First-principles data

| formula | symmetry | functional | result |
|---|---|---|---|
| LiBC | P63/mmc | r2SCAN | average linear thermal expansion coefficient at 300 K 9.4 ×10⁻⁶ K⁻¹; full-QHA average linear expansion coefficient α at 300 K 9.8 ×10⁻⁶ K⁻¹; mean Gruneisen coefficient γ(300 K) 1.22; thermal pressure coefficient at 300 K 3.5 MPa/K; zero-point volume expansion 1.59 % of volume; V(300 K) 7.74 A^3/atom |
| CaAl2Si2 | P-3m1, no. 164 | r2SCAN | average linear thermal expansion coefficient at 300 K 10.8 ×10⁻⁶ K⁻¹; linear thermal expansivity α averaged over the range 300–1000 K 11.7 ×10⁻⁶ K⁻¹; full-QHA average linear expansion coefficient α at 300 K 11.2 ×10⁻⁶ K⁻¹; mean Gruneisen coefficient γ(300 K) 1.20; thermal pressure coefficient at 300 K 2.1 MPa/K; zero-point volume expansion 0.65 % of volume |
| TiS | P-6m2, no. 187 | r2SCAN | average linear thermal expansion coefficient at 300 K 8.5 ×10⁻⁶ K⁻¹; linear thermal expansivity α averaged over the range 300–1000 K 9.6 ×10⁻⁶ K⁻¹; full-QHA average linear expansion coefficient α at 300 K 8.8 ×10⁻⁶ K⁻¹; electronic contribution to the thermal expansion coefficient 0.1 ×10⁻⁶ K⁻¹; mean Gruneisen coefficient γ(300 K) 1.54; thermal pressure coefficient at 300 K 3.7 MPa/K |